{"formula": "monoclinic ordered Sr1.5Ca0.5Cu", "sg": "C2/m, #12", "xc": "r2SCAN", "minimum Cu–Cu interatomic distance [Å]": 2.44, "first-neighbor distance r(Ca–Cu) [Å]": 3.04, "first-neighbor distance r(Sr–Cu) [Å]": 3.09}